| Compound | Space group | Functional | Result |
|---|---|---|---|
| ordered PbGe0.5Si0.5O4 | P-4m2 | PET-OMat-S (machine-learned potential) | cell volume 314.5 Å³; number of atoms in the cell 12 |
| O5 Sc2 Ti1 | C2/m | r²SCAN+rVV10 | conventional cell volume (Z = 4) 399.7 Å³; volume per atom 12.49 Å³ |
| O2 V1 | P63/m | r²SCAN+U | conventional cell volume (Z = 6) 363.8 Å³ |
| C1 Ge3 | P21/m | GFN1-xTB (tight binding) | cell volume (8 atoms) 148.5 Å³ |
| Ni1 Pt1 Si2 | P21/m | HSE06 hybrid DFT | volume of the conventional unit cell 107.2 Å³; number of atoms in the cell 8 |
| La1 Sb2 Zn2 | P-3m1 | r²SCAN+rVV10 | conventional cell volume 130.2 Å³; number of atoms in the cell 5 |
| C1 N1 Ru2 Ti2 | Imm2 | r2SCAN meta-GGA | unit cell volume 141.8 Å³; number of formula units Z 2 |
| Y2TiN3 | Immm | DFT (PBEsol) | volume of the unit cell 149.4 Å³; number of atoms in the cell 12 |